Computed values

Ca4Mg3Cu2 (C2/m, no. 12) by r2SCAN meta-GGA -> convex hull distance ΔE_hull 42 meV/atom, E_coh 2.43 eV atom⁻¹, N(EF) 0.64 per eV per atom, bare Sommerfeld coefficient 13.59 mJ/(mol K²), calculated density 2.37 g/cm^3
RbPbCu2F8 (I-4, no. 82) by r2SCAN meta-GGA -> convex hull distance ΔE_hull 94 meV/atom, E_coh 3.67 eV atom⁻¹, N(EF) 0.14 per eV per atom, bare Sommerfeld coefficient 3.8 mJ/(mol K²), calculated density 5.51 g/cm^3, energy of formation including the spin-orbit interaction -2.105 eV atom⁻¹
PuNiGa (P-62m, no. 189) by r2SCAN meta-GGA -> convex hull distance ΔE_hull 0.0 meV/atom, E_coh 4.08 eV atom⁻¹, N(EF) 0.83 per eV per atom, bare Sommerfeld coefficient 5.85 mJ/(mol K²), calculated density 11.75 g/cm^3, energy of formation including the spin-orbit interaction -0.526 eV atom⁻¹
MgAg5 (R32, no. 155) by r2SCAN meta-GGA -> convex hull distance ΔE_hull 10 meV/atom, E_coh 2.75 eV atom⁻¹, N(EF) 0.28 per eV per atom, bare Sommerfeld coefficient 4.02 mJ/(mol K²), calculated density 8.96 g/cm^3
SrNi2Sn (R-3m, no. 166) by r2SCAN meta-GGA -> convex hull distance ΔE_hull 76 meV/atom, E_coh 3.91 eV atom⁻¹, N(EF) 0.56 per eV per atom, bare Sommerfeld coefficient 5.32 mJ/(mol K²), calculated density 6.23 g/cm^3, energy of formation including the spin-orbit interaction -0.322 eV atom⁻¹
YSc3Ir2 (Pmc21, no. 26) by r2SCAN meta-GGA -> convex hull distance ΔE_hull 22 meV/atom, E_coh 5.90 eV atom⁻¹, N(EF) 0.99 per eV per atom, bare Sommerfeld coefficient 13.98 mJ/(mol K²), calculated density 8.04 g/cm^3, energy of formation including the spin-orbit interaction -0.824 eV atom⁻¹
Co3Ga7 (Im-3m) by r2SCAN meta-GGA -> convex hull distance ΔE_hull 105 meV/atom, E_coh 3.50 eV atom⁻¹, N(EF) 0.43 per eV per atom, bare Sommerfeld coefficient 10.1 mJ/(mol K²), calculated density 7.52 g/cm^3
La2PdGa2 (C2/m, no. 12) by r2SCAN meta-GGA -> convex hull distance ΔE_hull 49 meV/atom, E_coh 4.31 eV atom⁻¹, N(EF) 0.64 per eV per atom, bare Sommerfeld coefficient 7.60 mJ/(mol K²), calculated density 6.94 g/cm^3
Ba2UBe2As4 (C2/m) by r2SCAN meta-GGA -> convex hull distance ΔE_hull 14 meV/atom, E_coh 4.17 eV atom⁻¹, N(EF) 0.27 per eV per atom, bare Sommerfeld coefficient 5.67 mJ/(mol K²), calculated density 6.20 g/cm^3, energy of formation including the spin-orbit interaction -0.992 eV atom⁻¹
TiMo (Imma, no. 74) by r2SCAN meta-GGA -> convex hull distance ΔE_hull 6 meV/atom, E_coh 5.27 eV atom⁻¹, N(EF) 1.11 per eV per atom, bare Sommerfeld coefficient 5.24 mJ/(mol K²), calculated density 7.48 g/cm^3
SbN2Te2 (C2/m, no. 12) by r2SCAN+rVV10 -> convex hull distance ΔE_hull 75 meV/atom, E_coh 3.49 eV atom⁻¹, N(EF) 0.37 per eV per atom, bare Sommerfeld coefficient 4.35 mJ/(mol K²), calculated density 4.54 g/cm^3, energy of formation including the spin-orbit interaction -0.007 eV atom⁻¹
Sc6Co5Al7 (P63/mcm, no. 193) by r2SCAN meta-GGA -> convex hull distance ΔE_hull 0.0 meV/atom, E_coh 4.56 eV atom⁻¹, N(EF) 0.63 per eV per atom, bare Sommerfeld coefficient 26.6 mJ/(mol K²), calculated density 4.47 g/cm^3
Zr3TaMn8 (Cm) by r2SCAN meta-GGA -> convex hull distance ΔE_hull 47 meV/atom, E_coh 4.34 eV atom⁻¹, N(EF) 0.73 per eV per atom, bare Sommerfeld coefficient 20.6 mJ/(mol K²), calculated density 7.75 g/cm^3, energy of formation including the spin-orbit interaction -0.104 eV atom⁻¹
Cr3CoP4 (Pm) by r2SCAN meta-GGA -> convex hull distance ΔE_hull 54 meV/atom, E_coh 4.10 eV atom⁻¹, N(EF) 0.43 per eV per atom, bare Sommerfeld coefficient 8.00 mJ/(mol K²), calculated density 5.36 g/cm^3
MoCo3Ni4 (I4/mmm, no. 139) by r2SCAN meta-GGA -> convex hull distance ΔE_hull 90 meV/atom, E_coh 4.75 eV atom⁻¹, N(EF) 0.74 per eV per atom, bare Sommerfeld coefficient 13.84 mJ/(mol K²), calculated density 9.43 g/cm^3
V2Pd6Pt (C2/m, no. 12) by r2SCAN meta-GGA -> convex hull distance ΔE_hull 26 meV/atom, E_coh 4.69 eV atom⁻¹, N(EF) 0.87 per eV per atom, bare Sommerfeld coefficient 18.54 mJ/(mol K²), calculated density 11.8 g/cm^3, energy of formation including the spin-orbit interaction -0.286 eV atom⁻¹
BaSrPdGa (R3m) by r2SCAN+rVV10 -> convex hull distance ΔE_hull 35 meV/atom, E_coh 3.45 eV atom⁻¹, N(EF) 0.87 per eV per atom, bare Sommerfeld coefficient 8.24 mJ/(mol K²), calculated density 4.68 g/cm^3
ScTeSe (Cmcm) by r2SCAN+rVV10 -> convex hull distance ΔE_hull 68 meV/atom, E_coh 4.57 eV atom⁻¹, N(EF) 0.20 per eV per atom, bare Sommerfeld coefficient 1.41 mJ/(mol K²), calculated density 5.26 g/cm^3, energy of formation including the spin-orbit interaction -1.428 eV atom⁻¹
Ca2Ni2Ge3 (Cmcm, no. 63) by r2SCAN meta-GGA -> convex hull distance ΔE_hull 100 meV/atom, E_coh 4.10 eV atom⁻¹, N(EF) 0.44 per eV per atom, bare Sommerfeld coefficient 7.28 mJ/(mol K²), calculated density 5.51 g/cm^3
HfCu2Zn2 (Pmmn, no. 59) by r2SCAN meta-GGA -> convex hull distance ΔE_hull 77 meV/atom, E_coh 3.56 eV atom⁻¹, N(EF) 0.40 per eV per atom, bare Sommerfeld coefficient 4.70 mJ/(mol K²), calculated density 9.95 g/cm^3, energy of formation including the spin-orbit interaction -0.137 eV atom⁻¹
In5Se6 (C2/m, no. 12) by r2SCAN+rVV10 -> convex hull distance ΔE_hull 32 meV/atom, E_coh 3.31 eV atom⁻¹, N(EF) 0.21 per eV per atom, bare Sommerfeld coefficient 5.4 mJ/(mol K²), calculated density 6.29 g/cm^3
Sr2PdPtGa4 (Amm2) by r2SCAN meta-GGA -> convex hull distance ΔE_hull 37 meV/atom, E_coh 3.83 eV atom⁻¹, N(EF) 0.44 per eV per atom, bare Sommerfeld coefficient 8.24 mJ/(mol K²), calculated density 7.21 g/cm^3, energy of formation including the spin-orbit interaction -0.729 eV atom⁻¹
PdAu2Zn2 (R-3m, no. 166) by r2SCAN meta-GGA -> convex hull distance ΔE_hull 17 meV/atom, E_coh 3.11 eV atom⁻¹, N(EF) 0.21 per eV per atom, bare Sommerfeld coefficient 2.50 mJ/(mol K²), calculated density 13.57 g/cm^3, energy of formation including the spin-orbit interaction -0.335 eV atom⁻¹
Mg2Co2In (Immm, no. 71) by r2SCAN meta-GGA -> convex hull distance ΔE_hull 208 meV/atom, E_coh 2.92 eV atom⁻¹, N(EF) 0.31 per eV per atom, bare Sommerfeld coefficient 3.60 mJ/(mol K²), calculated density 5.52 g/cm^3
FeNi5Al4 (P4/mmm, no. 123) by r2SCAN meta-GGA -> convex hull distance ΔE_hull 32 meV/atom, E_coh 4.76 eV atom⁻¹, N(EF) 0.52 per eV per atom, bare Sommerfeld coefficient 12.2 mJ/(mol K²), calculated density 6.49 g/cm^3
Sc2CoPd (P4/mmm, no. 123) by r2SCAN meta-GGA -> convex hull distance ΔE_hull 0.0 meV/atom, E_coh 4.86 eV atom⁻¹, N(EF) 0.41 per eV per atom, bare Sommerfeld coefficient 3.84 mJ/(mol K²), calculated density 6.33 g/cm^3
Ba3Zn3Ge2 (Cmcm, no. 63) by r2SCAN meta-GGA -> convex hull distance ΔE_hull 73 meV/atom, E_coh 2.74 eV atom⁻¹, N(EF) 0.48 per eV per atom, bare Sommerfeld coefficient 9.12 mJ/(mol K²), calculated density 5.27 g/cm^3
Y2IrP (Amm2, no. 38) by r2SCAN meta-GGA -> convex hull distance ΔE_hull 104 meV/atom, E_coh 5.95 eV atom⁻¹, N(EF) 0.34 per eV per atom, bare Sommerfeld coefficient 3.24 mJ/(mol K²), calculated density 7.91 g/cm^3, energy of formation including the spin-orbit interaction -1.250 eV atom⁻¹
CaNiSn4 (Cmcm, no. 63) by r2SCAN meta-GGA -> convex hull distance ΔE_hull 62 meV/atom, E_coh 3.58 eV atom⁻¹, N(EF) 0.42 per eV per atom, bare Sommerfeld coefficient 5.88 mJ/(mol K²), calculated density 6.63 g/cm^3, energy of formation including the spin-orbit interaction -0.283 eV atom⁻¹
Ni2FeGe (F-43m, no. 216) by r2SCAN meta-GGA -> convex hull distance ΔE_hull 111 meV/atom, E_coh 4.55 eV atom⁻¹, N(EF) 0.42 per eV per atom, bare Sommerfeld coefficient 3.96 mJ/(mol K²), calculated density 8.89 g/cm^3
BaFe2AsP (I4mm, no. 107) by r2SCAN meta-GGA -> convex hull distance ΔE_hull 5 meV/atom, E_coh 4.27 eV atom⁻¹, N(EF) 0.10 per eV per atom, bare Sommerfeld coefficient 1.25 mJ/(mol K²), calculated density 5.77 g/cm^3
LaScP2 (R-3m) by r2SCAN meta-GGA -> convex hull distance ΔE_hull 69 meV/atom, E_coh 5.37 eV atom⁻¹, N(EF) 0.08 per eV per atom, bare Sommerfeld coefficient 0.80 mJ/(mol K²), calculated density 4.41 g/cm^3